BiVO4 (Pbcn), interstitial H by r2SCAN with HSE06 band edges => zero-phonon transition energy for hole capture by the q = 0 defect 2.63 eV, relaxation energy for hole capture in charge state 0 0.90 eV, avg. phonon energy (h⁺ capture at q = 0) 72 meV, lower bound on the HR factor for hole capture at charge 0 12.6, classical nonradiative hole-trapping barrier (defect charge 0 before capture) 0.82 eV, Eem (radiative h⁺ capture, initial charge 0) 1.72 eV
ZnSrOSe (P63mc, no. 186) by r2SCAN+rVV10 => r2SCAN-BTE phonon thermal conductivity at 300 K, maximised over all directions 6.16 W/(m K)
Sr4BiSe2I (P2/m) by r2SCAN+rVV10 => energy above hull (E_hull) 50 meV/atom, cohesive energy per atom 4.03 eV per atom, calculated density 5.07 g/cc, ΔEf with SOC -1.876 eV per atom
ScAsTe, film, in (010) orientation,, roughly 8 angstroms thick, using the ordered phase's crystallographic axes by r²SCAN => conduction band minimum below the vacuum level 4.42 eV
4H-SiC (P63mc), interstitial H by r²SCAN => metastable ε(+1/0) − Ev 1.88 eV, metastable ε(0/−1) − Ev 0.81 eV
SnZnSc (P63/mmc, no. 194) by PBEsol + SOC => superconducting critical temperature Tc at μ* = 0.10 0.00 K, superconducting critical temperature Tc at μ* = 0.16 0.00 K
Ba2SeH2 (I4/mmm, no. 139), ε_biax = -0.5% in the (100) plane by HISS => lowest Γ-point phonon frequency excluding acoustic modes (imaginary reported as negative) 74.36 cm-1
HgZnS2 (Cm), (010) surface, 9.8 Å film by HSE => conduction band minimum below the vacuum level 4.20 eV
IrAlO4 (Cmmm) by HSEsol => theoretical band gap 0.00 eV
Al16Pd7Ti6 (Fm-3m, no. 225) by r²SCAN => modulus of rigidity 76 GPa, Young's modulus of elasticity 192 GPa
NbLuO3 (Pbcm, no. 57) by r2SCAN+rVV10 => net magnetic moment μ 0.00 μ_B/atom
CH9Cl2N5 (P21/c, no. 14) by r2SCAN+rVV10 => energy above hull (E_hull) 188 meV/atom, cohesive energy per atom 3.60 eV per atom, calculated density 1.63 g/cc
AgYO2 (P63/mmc, no. 194), conduction electrons by HSE06 + SOC => maximum power factor per unit relaxation time (PF/τ) at 600 K 9.7 ×10¹⁰ W/(m K² s)
F-43m CuBr(110) on Fd-3m Si(100), fit 2 by r2SCAN+rVV10 => minimum atom–atom distance between film and substrate 2.29 angstrom
ZrNbO4F (P2221), electrons by r2SCAN + SOC => 900 K Seebeck coefficient when doped to 1e+18 carriers per cubic centimeter -784 μV K⁻¹, 900 K Seebeck coefficient when doped to 1e+19 carriers per cubic centimeter -585 μV K⁻¹, 900 K Seebeck coefficient when doped to 1e+20 carriers per cubic centimeter -388 μV K⁻¹, 900 K Seebeck coefficient when doped to 1e+21 carriers per cubic centimeter -197 μV K⁻¹
C6H15BaO13P3 (P-1, no. 2) by r2SCAN+rVV10 => stiffness matrix element C45 -1.9 GPa, stiffness matrix element C46 0.9 GPa, stiffness matrix element C56 2.0 GPa
NiMgP (I4/mmm, no. 139) by r²SCAN => enthalpy of formation -0.62 eV per atom
CsNpAs2O8 (P-3, no. 147) by r²SCAN => energy above hull (E_hull) 5 meV/atom, cohesive energy per atom 4.83 eV per atom, calculated density 4.72 g/cc, ΔEf with SOC -2.030 eV per atom
Co2LiGe(110) (Fm-3m, no. 225), outermost layer Co2LiGe, subsurface Co2LiGe by r²SCAN => electron work function 3.66 eV
GeTe2O6 (P21/c, no. 14), native O interstitial by r2SCAN with HSE06 band edges (remark: further charges may be stable) => number of unpaired electrons in the +1 charge state 1, number of unpaired electrons in the 0 charge state 0.00, number of unpaired electrons in the -2 charge state 0.00
TaAuO4 (C2/c, no. 15) by r2SCAN+rVV10 => net magnetic moment μ 0.00 μ_B/atom
BaHf(BO3)2 (R-3c), Be on B's site, in the growth that favours it most by r2SCAN with HSE06 band edges (remark: further charges may be stable) => formation energy ΔEf with the Fermi level at the center of the bandgap 0.12 eV
Al3Ru2NiU3 (P-62m, no. 189) by r²SCAN => theoretical band-gap energy (incl. SOC) 0.00 eV
Co2TaSc2 (Immm, no. 71) by r²SCAN (remark: metallic, and in good metals electrons carry most of the heat) => bulk-to-shear modulus ratio 2.80, speed of longitudinal sound waves 4.77 km/s, speed of sound (transverse waves) 2.35 km/s, average sound velocity 2.63 km/s, Debye temperature TD 306 K, κ_min 0.80 W/(m K)
In2Ni3Te2 (R-3m, no. 166) by r²SCAN => Ni–Te nearest-neighbor distance 2.44 angstrom, Ni–In nearest-neighbor distance 2.74 angstrom
magnesium tin nitride (I-42d, no. 122) by r2SCAN + SOC => intrinsic thermopower at 900 K -605 μV K⁻¹
ordered KLiTe0.5Se0.5 (Pmc21, no. 26) by WC => effective mass of electrons 0.25 m₀
Rb3AgSe2O8 (P-3m1, no. 164) by r2SCAN shifted to the HSE06 gap => ordinary-ray index of refraction at a wavelength of 589 nm 1.71, refractive index along the c axis at 589 nm 1.73
CaLaCu2Si4 (Amm2) by HISS => theoretical band gap 0.00 eV
LaGeSbO6 (P312, no. 149) by HSE => theoretical band gap 5.52 eV
Ti3C2S (P63/mmc, no. 194) by r²SCAN => Ti–C nearest-neighbor distance 2.11 angstrom, Ti–S nearest-neighbor distance 2.51 angstrom
ordered W0.75Mo0.25Te1.5Se0.5 (P-6m2, no. 187), at T = 300 K by r2SCAN+rVV10 => median group velocity vg of the heat carriers in the direction of maximum thermal conductivity 1.9 km/s, median phonon scattering time for heat-carrying modes in the direction of best heat conduction 47 ps